Compound  Symmetry  Method  Remark  Total magnetic moment [μB per formula unit]
Heusler Fe$_{2}$VSn  -  DFT (LDA)  in its own antiferromagnetic order  0.00
MnWO4  F-43m, no. 216  r2SCAN+U  -  0.00